Calculated properties

Pm-3m ScAl3(100) on P-3m1 SrMg2Sb2(0001) / r2SCAN+rVV10 with HSE06 band edges (remark: this method failed a lab check: a barrier's change between two metals on one substrate) / electron barrier 0.56 eV / hole barrier 0.74 eV
Im-3m Mo(110) on Pca21 ZrO2(100), fit 3 / r2SCAN+rVV10 with HSE06 band edges (remark: this method failed a lab check: a barrier's change between two metals on one substrate) / electron barrier 1.41 eV / hole barrier 4.09 eV
Nb4AlC3(0001) [P6_3/mmc] contact on AlN(11-20) [P6_3mc], lattice match 3 / r2SCAN+rVV10 with HSE06 band edges (remark: this method failed a lab check: a barrier's change between two metals on one substrate) / electron barrier 2.32 eV / hole barrier 3.33 eV
ZrTe(10-10) [P-6m2] contact on MgO(100) [Fm-3m] / r2SCAN+rVV10 with HSE06 band edges (remark: this method failed a lab check: a barrier's change between two metals on one substrate) / electron barrier 4.62 eV / hole barrier 2.07 eV
TiSb2(101) [I4/mcm] contact on BP(110) [F-43m] / r2SCAN+rVV10 with HSE06 band edges (remark: this method failed a lab check: a barrier's change between two metals on one substrate) / electron barrier 1.03 eV / hole barrier 0.922 eV
Hf2Pd on a Si(111) substrate / r2SCAN with HSE06 band edges (remark: this method failed its lab check) / electron barrier 0.30 eV / hole barrier 0.82 eV
ScB2 on an InAlAs2(001) substrate / r2SCAN with HSE06 band edges (remark: this method failed its lab check) / electron barrier 0.47 eV / hole barrier 0.89 eV
P4/nmm ZrSiSe(001) on Fddd RuAl2(101) / r2SCAN+rVV10 with HSE06 band edges (remark: this method failed a lab check: a barrier's change between two metals on one substrate) / electron barrier 0.630 eV / hole barrier -0.0360 eV